Computed values

Experimentally, ZnAl2Se4 (I-4) has a bulk modulus of 43.7 GPa (defect chalcopyrite, second-order Birch-Murnaghan fit, high-pressure X-ray diffraction). We ran r²SCAN on zinc aluminum selenide [I-4, #82] and found that its bulk modulus is 45 GPa. When LaYPd6 [P4/mmm, #123] is calculated with r²SCAN, the bulk modulus is 127 GPa. Experiment gives OsB2 (Pmmn) a bulk modulus of 365 GPa. When orthorhombic OsB2 [Pmmn] is calculated with r²SCAN+rVV10, the bulk modulus is 329 GPa. We ran r²SCAN+U on Sr3Ta2MoO9 [P-3m1, #164] and found that its bulk modulus is 182 GPa. We ran r²SCAN on Li3BS3 [Pnma] and found that its bulk modulus is 28 GPa. We ran r²SCAN on Sr2Rh3O8 [C2/m, #12] and found that its bulk modulus is 127 GPa. We ran r²SCAN on BaMg2(PO4)2 [P-3] and found that its bulk modulus is 74 GPa. We ran r²SCAN on V5MnRu2 [I4/mmm, #139] and found that its bulk modulus is 145 GPa. When YMn2Ga2C [P4/mmm] is calculated with r²SCAN, the bulk modulus is 115 GPa. We ran HSE06 on Ca2RhPdGa [Imm2] and found that its bulk modulus is 69 GPa. When MgCu2SiSSe3 [P1, #1] (P1-ordered, unlike-pair fraction 50%) is calculated with PBEsol, the bulk modulus is 70 GPa. When MgTiZn2 [Fm-3m, #225] is calculated with HSE12, the bulk modulus is 87 GPa. We ran PET-OMat-S (machine-learned potential) on Ga6PSb5 [Pmm2] and found that its bulk modulus is 47 GPa. Experimentally, BaO (Fm-3m) has a bulk modulus of 75.4 GPa (rock salt, 298 K, adiabatic, Hill average of single-crystal constants, ultrasonic pulse). We ran optB88-vdW on rock-salt baria and found that its bulk modulus is 76 GPa. We ran HSE06 on Rb2LuGaBrCl5 [P1, #1] and found that its bulk modulus is 17 GPa. When RbBi(SCN)4 [P21212, #18] is calculated with r²SCAN, the bulk modulus is 12 GPa. When C14H26NiO6 [P-1, #2] is calculated with r²SCAN+rVV10, the bulk modulus is 13 GPa. When Na2SiO2(OH)2·5H2O [P21, #4] is calculated with r²SCAN+rVV10, the bulk modulus is 38 GPa. When LaGeBi [Cmcm, #63] is calculated with r²SCAN+rVV10, the bulk modulus is 64 GPa. When Cs8S2TeSe [C2/m, #12] is calculated with MACE-MPA-0 (machine-learned potential), the bulk modulus is 16 GPa. We ran PET-OMat-S (machine-learned potential) on Cr3NbTi2N6 [P3m1] and found that its bulk modulus is 232 GPa. When TaCuCo4 [F-43m, #216] is calculated with EAM (force field), the bulk modulus is 169 GPa. We ran PBEsol on Li2SrPH [Cmcm, #63] and found that its bulk modulus is 43 GPa. We ran r²SCAN on Cu4Au [C2/m, #12] and found that its bulk modulus is 159 GPa.